Calculated properties

* BaMnSbF (P4/nmm, no. 129), T/K = 300: r2SCAN+rVV10 cubic anharmonic force as a percentage of the harmonic force at classical thermal displacements 22, four-phonon percentage of the total scattering rate of heat-carrying phonons 7, percentage contribution of tunneling to thermal conductivity 1
* SrGeSe2 (Pmc21), at 300 K: r2SCAN+rVV10 cubic anharmonic force as a percentage of the harmonic force at classical thermal displacements 20, four-phonon percentage of the total scattering rate of heat-carrying phonons 7, percentage contribution of tunneling to thermal conductivity 6
* MgZnSnO4 (Imma), at 600 K: r²SCAN cubic anharmonic force as a percentage of the harmonic force at classical thermal displacements 23, four-phonon percentage of the total scattering rate of heat-carrying phonons 8, percentage contribution of tunneling to thermal conductivity 6
* rutile NiF2 (P42/mnm), at 300 K: r2SCAN+U cubic anharmonic force as a percentage of the harmonic force at classical thermal displacements 20, four-phonon percentage of the total scattering rate of heat-carrying phonons 10, percentage contribution of tunneling to thermal conductivity 1
* nickel(II) stannate (R-3, no. 148), T/K = 600: r2SCAN+U cubic anharmonic force as a percentage of the harmonic force at classical thermal displacements 20, four-phonon percentage of the total scattering rate of heat-carrying phonons 8, percentage contribution of tunneling to thermal conductivity 7
* La2MoO6 (P2_1/c, no. 14), T/K = 300: r²SCAN cubic anharmonic force as a percentage of the harmonic force at classical thermal displacements 16, four-phonon percentage of the total scattering rate of heat-carrying phonons 10, percentage contribution of tunneling to thermal conductivity 25
* MnTe2O5 (Pbcn, no. 60), T/K = 300: r2SCAN+U cubic anharmonic force as a percentage of the harmonic force at classical thermal displacements 17, four-phonon percentage of the total scattering rate of heat-carrying phonons 10, percentage contribution of tunneling to thermal conductivity 21
* YZnAsO (R-3m, no. 166), T/K = 600: r²SCAN cubic anharmonic force as a percentage of the harmonic force at classical thermal displacements 26, four-phonon percentage of the total scattering rate of heat-carrying phonons 14, percentage contribution of tunneling to thermal conductivity 10
* K6CuSi2O8 (P-1), at 300 K: r²SCAN cubic anharmonic force as a percentage of the harmonic force at classical thermal displacements 18, four-phonon percentage of the total scattering rate of heat-carrying phonons 13, percentage contribution of tunneling to thermal conductivity 22
* MgSnAsP (Cc, no. 9), T/K = 300: r2SCAN+rVV10 cubic anharmonic force as a percentage of the harmonic force at classical thermal displacements 18, four-phonon percentage of the total scattering rate of heat-carrying phonons 9, percentage contribution of tunneling to thermal conductivity 1
* Li3LaBi2 (P-3m1), at 300 K: r²SCAN cubic anharmonic force as a percentage of the harmonic force at classical thermal displacements 20, four-phonon percentage of the total scattering rate of heat-carrying phonons 27, percentage contribution of tunneling to thermal conductivity 2
* TlErP2Se6 (P21), at 300 K: r2SCAN+rVV10 cubic anharmonic force as a percentage of the harmonic force at classical thermal displacements 17, four-phonon percentage of the total scattering rate of heat-carrying phonons 11, percentage contribution of tunneling to thermal conductivity 14